Task: estimate the r2SCAN+rVV10 result for Sr4GeI4 [C2/m, monoclinic].
Answer: calculated minimum direct band gap 0.70 eV and calculated band gap with SOC 0.63 eV

Task: estimate the HSE06 result for PaZrSe4 [C2/m, monoclinic].
Answer: calculated minimum direct band gap 0.88 eV

Task: estimate the HSE06 result for ZnCO3·5H2O [P-1, triclinic].
Answer: calculated minimum direct band gap 6.03 eV

Task: estimate the HSE06 result for MgMnV4O12 [C2, monoclinic].
Answer: calculated minimum direct band gap 3.00 eV

Task: estimate the HSE06 result for ordered Ga0.25Al0.75As [P-43m, cubic].
Answer: calculated minimum direct band gap 2.08 eV
When Ga0.25Al0.75As (alloy, F-43m) is measured, the smallest direct gap is 2.42 eV (300 K, Schottky barrier photoresponse).

Task: estimate the HSE06 result for ZnBeSe2 [R3m, rhombohedral].
Answer: calculated minimum direct band gap 3.46 eV

Task: estimate the HSE06 result for Ag2AsS2 [Pc, monoclinic].
Answer: calculated minimum direct band gap 1.38 eV

Task: estimate the HSE06 result for gamma-Ca2SiO4 [Pnma].
Answer: calculated minimum direct band gap 6.06 eV, ρ 2.97 g/cm³ and energy relative to the most stable decomposition products -35 meV/atom
In experiments on it, the density is 2.97 g/cm³ (γ, 298 K).

Q: What does HSE06 give for KSeCN [P21/c]?
A: The calculated minimum direct band gap is 4.95 eV and the calculated band gap with SOC is 4.91 eV.

Q: What does HSE06 give for FrSnBr3 [Pm-3m]?
A: The calculated minimum direct band gap is 0.72 eV, the calculated band gap with SOC is 0.34 eV and the calculated smallest direct gap including spin–orbit coupling (SOC) is 0.34 eV.

Q: What does HSE06 give for Rb5AuBi2 [R-3m]?
A: The calculated minimum direct band gap is 1.08 eV, the calculated band gap with SOC is 0.42 eV and the calculated smallest direct gap including spin–orbit coupling (SOC) is 0.65 eV.

Q: What does HSE06 give for KLiScBr5 [C2/c, monoclinic]?
A: The calculated minimum direct band gap is 4.30 eV and the calculated band gap with SOC is 4.21 eV.

Task: estimate the HSE06 result for Sr4Bi2O9 [P21/c].
Answer: calculated minimum direct band gap 2.15 eV and calculated band gap with SOC 2.15 eV

Task: estimate the r2SCAN+U result for CoGaAlO4 [P4122].
Answer: calculated minimum direct band gap 3.33 eV

Task: estimate the HSE06 result for Gd3BiO7 [Cmcm, orthorhombic].
Answer: calculated minimum direct band gap 2.98 eV and calculated band gap with SOC 2.73 eV

Q: What does HSE06 give for C10H13N3O [P-1, triclinic]?
A: The calculated minimum direct band gap is 4.52 eV and the calculated band gap with SOC is 4.44 eV.

Task: estimate the revTPSS result for rocksalt sodium bromide [Fm-3m, cubic].
Answer: calculated minimum direct band gap 4.48 eV
Experiment gives NaBr (Fm-3m) a band gap of 7.5 eV (NaCl structure).

Q: What does r2SCAN+rVV10 give for C30H36B2O4 [P-1]?
A: The calculated minimum direct band gap is 3.31 eV.

Q: What does HSE06 give for LiCeTe2 [R-3m]?
A: The calculated minimum direct band gap is 2.10 eV.

Task: estimate the HSE06 result for CdFeTeO6 [P42nm].
Answer: calculated minimum direct band gap 0.59 eV

Task: estimate the HSE06 result for Sr3NbO6 [P21/c].
Answer: calculated minimum direct band gap 0.36 eV

Task: estimate the PBE0 result for Bi3Al5O12 [Ia-3d, cubic].
Answer: calculated minimum direct band gap 5.34 eV, ρ 6.89 g/cm³ and energy relative to the most stable decomposition products 70 meV/atom

Q: What does HSE06 give for ordered Sn0.75Si0.25S2 [C2/m, monoclinic]?
A: The calculated minimum direct band gap is 1.98 eV and the calculated band gap with SOC is 1.93 eV.

Task: estimate the HSE06 result for Pb2PoTe [R-3m, rhombohedral].
Answer: calculated minimum direct band gap 0.89 eV

Task: estimate the HSE06 result for SrCr2O4 [Pnma, orthorhombic].
Answer: calculated minimum direct band gap 4.50 eV

Task: estimate the HSE06 result for Rb3Ag2NpBr9 [P-3m1, trigonal].
Answer: calculated minimum direct band gap 1.39 eV

Task: estimate the HSE06 result for ScTiSbO6 [P42nm, tetragonal].
Answer: calculated minimum direct band gap 3.69 eV, calculated band gap with SOC 3.69 eV, ρ 5.09 g/cm³ and energy relative to the most stable decomposition products 20 meV/atom

Task: estimate the HSE06 result for C15H9BrN2O3S [P-1, triclinic].
Answer: calculated minimum direct band gap 2.95 eV and calculated band gap with SOC 2.93 eV

Q: What does HSE06 give for CoMnO4 [P-1, triclinic]?
A: The calculated minimum direct band gap is 1.49 eV.

Q: What does HSE06 give for Sr8As5Cl [I-4, tetragonal]?
A: The calculated minimum direct band gap is 1.82 eV and the calculated band gap with SOC is 1.75 eV.

Task: estimate the HSE06 result for C2H7N7O3 [Fdd2, orthorhombic].
Answer: calculated minimum direct band gap 5.06 eV and calculated band gap with SOC 4.98 eV

Q: What does r2SCAN+rVV10 give for C10H8Cl4N2Re [Pc, monoclinic]?
A: The calculated minimum direct band gap is 1.53 eV and the calculated band gap with SOC is 1.40 eV.